Simulation summary

Within HSE06 hybrid DFT, Ca2PF (space group Pmmn) is found to have a theoretical energy band gap of 1.89 eV.
Ag2FeSbC2O4F12 (space group Cm, monoclinic) was studied in HSE06 hybrid DFT, where its theoretical energy band gap equals 2.55 eV.
double perovskite Cs2AgAsCl6 (space group Fm-3m, cubic) was studied in HSE06 hybrid DFT, where its theoretical energy band gap equals 2.06 eV.
Within HSE06 hybrid DFT, NaLiSrBr4 (space group Cm, monoclinic) (external pressure of 1 GPa) is found to have a theoretical energy band gap of 5.50 eV.
Within r2SCAN+SOC, In3Ga3Sb2P4 (space group Cm, monoclinic) (+0.8% equibiaxial strain in (001)) is found to have a theoretical energy band gap of 0.34 eV.
BaTa2Nb2O6 (space group P4/mmm, tetragonal) was studied in HSE06 hybrid DFT, where its theoretical energy band gap equals 0.00 eV.
Within HSE06 hybrid DFT, PrPd3O4 (space group Pm-3n) (remark: 4f levels left out) is found to have a theoretical energy band gap of 0.00 eV.
Within HSE06 hybrid DFT, NbPdGe (space group P63mc) is found to have a theoretical energy band gap of 0.00 eV.
Ti3O3N2 (space group Cmcm, orthorhombic) was studied in HSE06 hybrid DFT, where its theoretical energy band gap equals 3.44 eV.
Within HSE06 hybrid DFT, orthorhombic CaZrO3 (space group Pnma) is found to have a theoretical energy band gap of 5.64 eV.
Within GW (G0W0@HSE06), Ag2HgSnTe2Se2 (space group C2) (start: HSE06) is found to have a theoretical energy band gap of 0.57 eV.
Ba2ZnWO6 (space group Fm-3m, cubic) (at the r²SCAN equilibrium geometry) was studied in r2SCAN0, where its theoretical energy band gap equals 5.53 eV.
La2C (space group R-3m, rhombohedral) was studied in r2SCAN+rVV10, where its theoretical energy band gap equals 0.00 eV.
Ba4Zr3O10 (space group I4/mmm) was studied in LDA (VWN), where its theoretical energy band gap equals 3.13 eV.
Within HSE06 hybrid DFT, SrZrBr6 (space group C2/m, monoclinic) is found to have a theoretical energy band gap of 3.65 eV.
The (10-11) surface of CaSn2Bi2 (space group R-3m, rhombohedral) (11.6-Å-thick slab) was studied in TM, where its theoretical energy band gap equals 0.00 eV.
Gd2Zn2SbAsO2 (space group P4mm, tetragonal) was studied in HSE06 hybrid DFT, where its theoretical energy band gap equals 1.19 eV.
MnAlCm3S7 (space group P63, hexagonal) was studied in HSE06 hybrid DFT, where its theoretical energy band gap equals 2.88 eV.
Ca4CeN4 (space group C2/m, monoclinic) was studied in r2SCAN meta-GGA, where its theoretical energy band gap equals 0.63 eV.
MnRu (space group Pmma, orthorhombic) was studied in OFR2, where its theoretical energy band gap equals 0.00 eV.
Within HSE06 hybrid DFT, SrIrF6 (space group R-3, rhombohedral) (remark: doubtful) is found to have a theoretical energy band gap of 2.09 eV.
LiCuSi2B12 (space group R3m) was studied in HSE06 hybrid DFT, where its theoretical energy band gap equals 1.95 eV.
Within N12-SX, C12H12Br2Cl2CuN2 (space group P-1) is found to have a theoretical energy band gap of 2.97 eV.
Within HSE06 hybrid DFT, the (110) surface of Ni5Cu (space group P4/mmm, tetragonal) (6.9-Å-thick slab) is found to have a theoretical energy band gap of 0.00 eV.